CdSnSbP in Cc / HSE06 with spin-orbit coupling / overall single-axis fraction of the VBM spin texture (HSE06): 87 % / CB-edge spin splitting Δc from HSE06: 22 meV / CBM k-linear spin-splitting strength (HSE06+SOC): 1.49 eV Å / Rashba contribution to the spin texture at the conduction band edge (HSE06): 93 % / fraction of the CBM spin texture along a single axis (HSE06): 73 % / overall proportion of CBM spin polarization along one axis from HSE06: 73 %